First-principles data

At the SevenNet-l3i5+D3(BJ) (machine-learned potential) level, indium(II) sulfide in P6̄m2 shows a unit cell volume (8 atoms) of 213.7 Å³.
According to DFT-PBE, W₅AlC₆ in R3̄m has a unit cell volume (hexagonal axes) of 372.2 Å³ and a number of formula units Z of 3.
At the DFT-r2SCAN level, Cu₁₂MgAl₃S₁₆ in I4̄3m shows a unit cell volume (64 atoms) of 1156 Å³.
At the DFT-r2SCAN level, Sc₂HfO₅ in P1̄ shows a unit cell volume (32 atoms) of 371.2 Å³.
According to r2SCAN+rVV10, Fe(OH)2 in P-3m1 has a unit cell volume (5 atoms) of 40.40 Å³.
According to CHGNet 0.3.0+D3(BJ) (machine-learned potential), AsH3 in Ama2 has a unit cell volume of 176.3 Å³, a number of formula units Z of 4 and a volume per atom of 11.02 Å³.
According to GFN1-xTB (tight binding), GaAlP2 in R3m has a unit cell volume (hexagonal axes) of 526.3 Å³ and a number of atoms in the cell of 24.
At the r2SCAN+D4 level, Bi₃Se₂S in P3̄m1 shows a unit cell volume (Z = 2) of 354.7 Å³.
According to DFT-PBEsol, TiAlCu₂ in P4mm has a unit cell volume (4 atoms) of 53.71 Å³.
At the MACE-MPA-0 (machine-learned potential) level, Zn₂SnSiAsP₃ in P1 shows a unit cell volume (8 atoms) of 176.8 Å³.
According to DFT-HSE06, TaTi2MoP4 in Pmm2 has a unit cell volume (8 atoms) of 120.3 Å³.
At the DFT-HSE06 level, Mo4ZnInC2 in P-6m2 shows a unit cell volume of 109.9 Å³ and a number of atoms in the cell of 8.
According to DFT-PBE, YSc₄Al₂N₇ in I4mm has a unit cell volume of 318.6 Å³ and a number of atoms in the cell of 28.
According to SevenNet-l3i5+D3(BJ) (machine-learned potential), Cd₃SiS₂F₆ in P3̄m1 has a unit cell volume (12 atoms) of 202.4 Å³.
According to DFT-PBE, RuPt₂NiGe₄ in Pm has a unit cell volume of 127.9 Å³, a number of formula units Z of 1 and a volume per atom of 15.98 Å³.
At the LAK level, Co3Ga in Fm-3m shows a unit cell volume of 195.7 Å³ and a number of formula units Z of 4.
According to DFT-r2SCAN, HfTiSi₂O₈ in Immm has a unit cell volume of 231.0 Å³, a number of atoms in the cell of 24 and a volume per atom of 9.625 Å³.
At the DFT-r2SCAN level, Ca₆GeO₈ in Fm3̄m shows a unit cell volume (60 atoms) of 830.4 Å³ and a volume per atom of 13.84 Å³.
At the DFT (LDA) level, lead(II) titanate in P4mm shows a unit cell volume of 60.21 Å³, a number of atoms in the cell of 5 and a volume per atom of 12.04 Å³.
According to DFT-r2SCAN, Cu₇HgTeI₇ in R3m has a unit cell volume (hexagonal axes, 48 atoms) of 1369 Å³ and a volume per atom of 28.53 Å³.
At the vdW-DF-cx level, Pt₃S₂ in R3̄m shows a unit cell volume (hexagonal axes, Z = 3) of 305.6 Å³.
According to DFT-PBEsol, BaCa₂Zn₂CdIn in R3m has a unit cell volume (hexagonal axes, Z = 3) of 602.6 Å³ and a volume per atom of 28.69 Å³.
According to BEEF-vdW, Sc₂Rh₄ZnCd in P4/mmm has a unit cell volume (8 atoms) of 129.6 Å³ and a volume per atom of 16.20 Å³.
At the DFT-r2SCAN level, Al3BC in R3m shows a unit cell volume (hexagonal axes) of 182.7 Å³ and a number of atoms in the cell of 15.
At the SevenNet-0 (machine-learned potential) level, ZrV₂Ru₃ in P4/mmm shows a unit cell volume (Z = 1) of 90.23 Å³.
According to revPBE+D3, Ni3Sn-type Mg₃Cd has a unit cell volume of 161.4 Å³ and a number of formula units Z of 2.
According to DFT-r2SCAN, Ga₂GeO₅ in C2/c has a unit cell volume of 1059 Å³ and a number of atoms in the cell of 96.
At the DFT-PBEsol level, Na₃Sr₃P₂Sb in P6̄2m shows a unit cell volume of 239.3 Å³ and a number of atoms in the cell of 9.
At the PBE+D3(BJ) level, LiCu2 in P6/mmm shows a unit cell volume (3 atoms) of 36.36 Å³.
According to DFT-PBEsol, PbAlBHfSe₆ in R3 has a unit cell volume (hexagonal axes, 30 atoms) of 752.9 Å³.
At the AM05 level, Hf₄PdPt₃Ge₄ in P4̄3m shows a unit cell volume (12 atoms) of 224.9 Å³.
At the DFT-r2SCAN level, LuCoGa₅ in P4/mmm shows a unit cell volume of 114.5 Å³ and a number of atoms in the cell of 7.